Calculated properties

Sr2N (space group R-3m) by GGA-PBEsol => unit-cell volume (hexagonal axes, Z = 3) 257.2 Å³, volume per atom 28.58 Å³
rock-salt CsBr (space group Fm-3m) by GGA-PBEsol => unit-cell volume (Z = 4) 373.3 Å³